First-principles data

According to r²SCAN+D3(BJ), C50H60N4S2 (P-1) has a cell volume V (116 atoms) of 1047 Å³.
According to DFT (r2SCAN), Sc3Zn2Ga (P4/mmm) has a cell volume V (6 atoms) of 111.0 Å³.
According to DFT (PBEsol), B2 TiAl (Pm-3m) has a cell volume V (2 atoms) of 31.42 Å³.
At the rigid-ion Morse (force field) level, Al4ZrSiO10 (Amm2) shows a cell volume V (32 atoms) of 327.7 Å³ and a volume per atom of 10.24 Å³.
At the SevenNet-l3i5 (machine-learned potential) level, GaO3Sc (R3c) shows a cell volume V (hexagonal axes, Z = 6) of 329.9 Å³.
According to r²SCAN+rVV10, beryllium carbonate (BeCO3) (P63/m) has a cell volume V of 100.8 Å³ and a number of atoms in the cell of 10.
According to rev-vdW-DF2, vanadium diselenide (VSe2) (C2/m) has a cell volume V of 346.7 Å³, a number of formula units Z of 6 and a volume per atom of 19.26 Å³.
At the DFT (PBEsol) level, lutetium fluoride (LuF3) (P63/mmc) shows a cell volume V (8 atoms) of 87.64 Å³ and a volume per atom of 10.95 Å³.